Calculated properties

| Formula | Space group | Case | Functional | Remark | Result |
|---|---|---|---|---|---|
| anatase TiO2 | I41/amd | N on O's site next to interstitial H | HSE06 hybrid DFT | - | metastable (+1/+2) defect level above the top of the valence band 2.52 eV; metastable (+1/+2) defect level below the bottom of the conduction band 1.13 eV; metastable (0/+1) defect level above the top of the valence band 1.31 eV; metastable donor ionization energy (0/+1) 2.33 eV |
| wurtzite aluminium nitride | P6₃mc, #186 | nitrogen–scandium defect pair (Nᵢ–Sc_{Al}) | HSE06 hybrid DFT | - | metastable (−3/−2) defect level above the top of the valence band 4.03 eV; metastable (−3/−2) defect level below the bottom of the conduction band 1.57 eV |
| polar orthorhombic hafnium dioxide | Pca2₁, #29 | tantalum-for-hafnium substitution (TaHf) | HSE06 hybrid DFT | some electrons of Ta_Hf(-3) may be the host's own | metastable (−3/−2) defect level above the top of the valence band 5.26 eV; metastable (−3/−2) defect level below the bottom of the conduction band 0.82 eV |
| diamond-cubic germanium | - | phosphorus–bismuth defect pair (PGe–BiGe) | HSE06 hybrid DFT | - | metastable (+1/+2) defect level above the top of the valence band 0.34 eV; metastable (+1/+2) defect level below the bottom of the conduction band 0.41 eV; metastable (0/+1) defect level above the top of the valence band 0.22 eV; metastable donor ionization energy (0/+1) 0.53 eV |
| beta-trisilicon tetranitride | - | phosphorus-for-silicon substitution (PSi) | r2SCAN meta-GGA | - | metastable (0/+1) defect level above the top of the valence band 4.01 eV; metastable acceptor ionization energy (−1/0) 2.67 eV; metastable (−2/−1) defect level above the top of the valence band 4.54 eV |
| monoclinic ZrO2 | P21/c | Si on Zr's site next to Sr on Zr's site | HSE06 hybrid DFT | a level of Si_Zr–Sr_Zr may be missing | metastable (−2/−1) defect level above the top of the valence band 1.31 eV; metastable (−2/−1) defect level below the bottom of the conduction band 3.89 eV |
| Si2N2O | Cmc21 | interstitial H next to interstitial H | HSE06 hybrid DFT | the host may rearrange around H_i–H_i(-2) | metastable (−2/−1) defect level above the top of the valence band 3.23 eV; metastable (−2/−1) defect level below the bottom of the conduction band 3.37 eV |
| cubic gallium(III) antimonide | - | antimony-site vacancy (VSb) | HSE06 hybrid DFT | v_Sb(-1) can rearrange into a lower defect; v_Sb can rearrange into a lower defect | metastable acceptor ionization energy (−1/0) 0.29 eV; metastable (−1/0) defect level below the bottom of the conduction band 0.46 eV |
| bixbyite yttrium(III) oxide | - | fluorine–fluorine defect pair (FO–FO) | r2SCAN meta-GGA | - | metastable (+1/+2) defect level above the top of the valence band 3.96 eV; metastable (0/+1) defect level above the top of the valence band 3.87 eV |
| rutile germanium oxide | - | arsenic-for-germanium substitution (AsGe) | HSE06 hybrid DFT | - | metastable acceptor ionization energy (−1/0) 3.42 eV; metastable (−1/0) defect level below the bottom of the conduction band 0.32 eV |
| zinc-blende GaAs | F-43m | Cu on Ga's site next to a vacancy of As | r2SCAN meta-GGA | - | metastable (0/+1) defect level above the top of the valence band 0.44 eV; metastable acceptor ionization energy (−1/0) 0.13 eV; metastable (−2/−1) defect level above the top of the valence band 1.05 eV |
| zinc-blende ZnS | F4̄3m, #216 | chlorine–chlorine defect pair (ClS–ClS) | HSE06 hybrid DFT | - | metastable (+1/+2) defect level above the top of the valence band 2.99 eV; metastable (+1/+2) defect level below the bottom of the conduction band 0.38 eV |
| α-quartz SiO2 | P3221 | Ga on Si's site next to N on O's site | r2SCAN meta-GGA | - | metastable (+1/+2) defect level above the top of the valence band 0.03 eV |
| wurtzite gallium(III) nitride | P6₃mc, #186 | phosphorus–beryllium defect pair (PN–BeGa) | HSE06 hybrid DFT | Be_Ga–P_N can rearrange into a lower defect | metastable (+3/+4) defect level above the top of the valence band 0.11 eV; metastable (+3/+4) defect level below the bottom of the conduction band 3.09 eV; metastable (+2/+3) defect level above the top of the valence band 0.46 eV; metastable (+2/+3) defect level below the bottom of the conduction band 2.73 eV; metastable (+1/+2) defect level above the top of the valence band 0.27 eV; metastable (+1/+2) defect level below the bottom of the conduction band 2.93 eV |
| corundum (aluminium oxide) | - | gallium-for-aluminum substitution (GaAl) | r2SCAN meta-GGA | - | metastable acceptor ionization energy (−1/0) 6.99 eV |
| 4H-carborundum | - | oxygen–nitrogen defect pair (Oᵢ–N_{C}) | HSE06 hybrid DFT | - | metastable (0/+1) defect level above the top of the valence band 2.71 eV; metastable donor ionization energy (0/+1) 0.43 eV; metastable acceptor ionization energy (−1/0) 1.08 eV; metastable (−1/0) defect level below the bottom of the conduction band 2.06 eV |